Computed values

Sn4C5 (space group C2/m, #12) by DFT (PBEsol) → volume of the conventional unit cell 263.0 Å³, number of atoms in the cell 18, volume per atom 14.61 Å³
CaLa2Zr (space group P-3m1) by DFT (PBE) → volume of the unit cell 135.7 Å³, number of formula units Z 1
C9H3DyO6 (space group P4322) by r2SCAN+rVV10 → unit cell volume (Z = 4) 1455 Å³, volume per atom 19.15 Å³
HfSi2C3 (space group P3m1, #156) by optB88-vdW → unit cell volume 147.6 Å³, number of atoms in the cell 12
KFeTa2O6 (space group Fm-3m, #225) by DFT (PBEsol) (remark: not the ground state) → volume of the conventional unit cell (Z = 4) 497.4 Å³
Ti2CrMn2C2 (space group I4/mmm) by r2SCAN meta-GGA → unit cell volume (Z = 2) 165.3 Å³
Sc2Cd2CP2 (space group P-6m2, #187) by PET-OMAD-S (machine-learned potential) → volume of the unit cell (7 atoms) 131.2 Å³
Sc2Ag3Sb3 (space group Amm2, #38) by r2SCAN+rVV10 → unit cell volume (160 atoms) 3619 Å³
SrLaPSe (space group R3m, #160) by r2SCAN meta-GGA → volume of the unit cell (hexagonal axes, Z = 3) 355.0 Å³
NaFeF3 (space group Cmcm) by r2SCAN+U → unit cell volume 234.2 Å³, number of formula units Z 4
CaAl2Te4 (space group Cccm, #66) by PET-OMAD-S (machine-learned potential) → cell volume 853.1 Å³, number of formula units Z 4
Ca4MnO5 (space group I4/m, #87) by r2SCAN+U → unit cell volume 263.8 Å³, number of atoms in the cell 20
barium manganese arsenide (space group I4/mmm, #139) by r2SCAN+rVV10 → cell volume V 229.2 Å³, number of formula units Z 2, volume per atom 22.92 Å³
ordered AgCl0.5I0.25Br0.25 (space group I-4, #82) by PET-OMAD-S+D3(BJ) (machine-learned potential) → cell volume V 434.4 Å³, number of atoms in the cell 16
CsPdC2N2Br (space group I4/mmm, #139) by SevenNet-0 (machine-learned potential) → cell volume V (Z = 4) 727.2 Å³, volume per atom 25.97 Å³
HfNb5CrN7 (space group I4mm, #107) by DFT (PBEsol) → cell volume V 291.3 Å³, number of atoms in the cell 28
Co2MnAl (space group P4/mmm, #123) by HSE06 hybrid DFT (remark: doubtful) → conventional cell volume (4 atoms) 50.74 Å³, volume per atom 12.69 Å³
ordered LiGaSi0.25Ge0.75 (space group P-43m, #215) by DFT (PBEsol) → volume of the unit cell 209.8 Å³, number of atoms in the cell 12
Li2ZrMoO4 (space group P-6m2, #187) by DFT (PBEsol) → cell volume 78.21 Å³, number of atoms in the cell 8
FeZnCr4O8 (space group Cm) by PBE+U → unit cell volume (56 atoms) 615.4 Å³
Fe2PtPdSi2 (space group P4mm, #99) by MS0 → volume of the conventional unit cell (Z = 1) 77.61 Å³, volume per atom 12.93 Å³
Mg3HfTi2Pd6 (space group Cmmm, #65) by DFT (PBEsol) → unit cell volume 387.6 Å³, number of atoms in the cell 24, volume per atom 16.15 Å³
TbMoB4 (space group Pbam, #55) by r2SCAN meta-GGA → cell volume (24 atoms) 255.1 Å³
BaPtH6 (space group R-3m, #166) by DFT (PBE) → volume of the conventional unit cell (hexagonal axes, Z = 3) 296.4 Å³, volume per atom 12.35 Å³